Calculated properties

## KSrSb (10-10) surface [P6_3/mmc, no. 194], d_slab = 20.0 Å
SCAN+rVV10 results
remark: doubtful: it includes the strain energy of another functional's geometry
surface energy σ: 0.99 J m-2

## Hg2ZnTe3 (22-1) surface [Cc, no. 9]
r²SCAN+rVV10 results
surface energy σ: 0.36 J m-2

## PbTi2O5 (001) surface [Pmmn, no. 59], terminated by Pb over 2 O and 2 Ti
r2SCAN results
surface energy σ: 0.51 J m-2

## BaLu2O4 [Cmcm], (110) surface
r2SCAN results
surface energy σ: 1.03 J m-2

## BiTiNbO6 (1-11) surface [P1, no. 1]
r2SCAN results
surface energy σ: 0.62 J m-2

## NiAs-type ScTe [P63/mmc], (10-10) surface
r2SCAN results
surface energy σ: 0.64 J m-2

## (NO)F·4HF [Cc], (011) surface
r²SCAN+rVV10 results
surface energy σ: 0.22 J m-2

## Rb2NiSb2 [Cmcm], (100) surface, 11.0 Å film
LDA results
remark: doubtful: it includes the strain energy of another functional's geometry
surface energy σ: 0.30 J m-2

## Cd2Ge2As3P (001) surface [C2, no. 5]
r2SCAN results
surface energy σ: 0.68 J m-2

## Sr2ZnPAs (110) surface [Cmc2_1, no. 36], d_slab = 12.2 Å
r²SCAN+D3(BJ)-ATM results
surface energy σ: 1.07 J m-2

## beta-B2O3 [Cmc21], (100) surface, ending in O over B
r2SCAN results
surface energy σ: 0.81 J m-2
observed: B2O3 (phase not stated): mean surface energy 0.096 J/m² (solid)

## Mg3ZnO4 (01-18) surface [R-3m, no. 166], terminated by Mg3ZnO4 over Mg3ZnO4
r2SCAN results
surface energy σ: 1.02 J m-2

## TlMoO2(PO4) [Fddd, no. 70], (010) facet
r2SCAN results
surface energy σ: 0.37 J m-2

## NaTeO3 [R3], (10-14) surface
r2SCAN results
surface energy σ: 0.44 J m-2

## BaGaN (11-2) surface [C2/m, no. 12], terminated by Ga over Ba2N2
r2SCAN results
surface energy σ: 0.55 J m-2

## B2CS [I-42d], (101) surface
r²SCAN+rVV10 results
surface energy σ: 1.88 J m-2

## half-Heusler TiPdSn (210) surface
r2SCAN results
surface energy σ: 1.72 J m-2

## GeSi2N2 (100) surface [Cmc2_1, no. 36]
r2SCAN results
remark: may be polar
surface energy σ: 2.08 J m-2

## La2Ni2AsP (11-20) surface [P-6m2, no. 187], d_slab = 8.1 Å
vdW-DF-C09 results
remark: doubtful: it includes the strain energy of another functional's geometry
surface energy σ: 1.69 J m-2

## CaIr2Ge2 (001) surface [I4/mmm, no. 139]
r2SCAN results
surface energy σ: 1.03 J m-2

## PdAgSn4 [P4/mmm], (101) surface, 7.6 Å film
rev-vdW-DF2 results
remark: doubtful: it includes the strain energy of another functional's geometry
surface energy σ: 0.53 J m-2

## Ag2CuSbTe4 [I-42m], (211) surface
r²SCAN+rVV10 results
surface energy σ: 0.35 J m-2

## Cd2HgTe3 (100) surface [Pmn2_1, no. 31], d_slab = 9.2 Å
LDA results
remark: doubtful: it includes the strain energy of another functional's geometry
surface energy σ: 0.31 J m-2

## ScTiPd2 (211) surface [Fm-3m, no. 225]
r2SCAN results
surface energy σ: 1.50 J m-2